Computed values

At the DFT-PBEsol level, Ta<sub>2</sub>HfVN<sub>4</sub> (No. 99) (remark: without LO-TO splitting) shows a highest Γ-point phonon frequency of 684 cm⁻¹.

According to DFT-r2SCAN, Hg3BeSe2Te2 (Pmm2) (remark: without LO-TO splitting) has a highest Γ-point phonon frequency of 446 cm⁻¹.

According to r2SCAN+D3(BJ)-ATM, RbPtO6Br (P312) (remark: without LO-TO splitting) has a highest Γ-point phonon frequency of 686 cm⁻¹.

According to DFT-r2SCAN, In3Al2PSb4 (R3m) (+1% biaxial strain in the (0001) plane) (remark: without LO-TO splitting) has a highest Γ-point phonon frequency of 414 cm⁻¹.

At the PET-MAD-S 1.6 (machine-learned potential) level, LiSr2CuBi2 (P-6m2) (remark: without LO-TO splitting) shows a highest Γ-point phonon frequency of 373 cm⁻¹.

At the DFT-PBEsol level, ZnO2 (Pa-3) (remark: without LO-TO splitting) shows a highest Γ-point phonon frequency of 869 cm⁻¹.

At the DFT-PBEsol level, Pd<sub>3</sub>Se<sub>2</sub> (No. 155) (remark: without LO-TO splitting) shows a highest Γ-point phonon frequency of 223 cm⁻¹.

At the DFT-PBEsol level, Ba5MgS6 (C2/m) (remark: without LO-TO splitting) shows a highest Γ-point phonon frequency of 242 cm⁻¹.

At the DFT-PBEsol level, ordered Hf<sub>0.5</sub>Zr<sub>0.5</sub>GeO<sub>4</sub> (No. 8) (on the lattice of HfTiGe2O8) (remark: without LO-TO splitting) shows a highest Γ-point phonon frequency of 830 cm⁻¹.

At the DFT (LDA) level, Sr<sub>2</sub>CaO<sub>3</sub> (No. 164) (remark: without LO-TO splitting) shows a highest Γ-point phonon frequency of 481 cm⁻¹.

According to MACE-MPA-0 (machine-learned potential), Ag<sub>2</sub>GeS<sub>2</sub>Te (No. 36) (remark: without LO-TO splitting) has a highest Γ-point phonon frequency of 345 cm⁻¹.

At the DFT-PBEsol level, AlBN2 (R3m) (at 10 GPa) (remark: without LO-TO splitting) shows a highest Γ-point phonon frequency of 1186 cm⁻¹.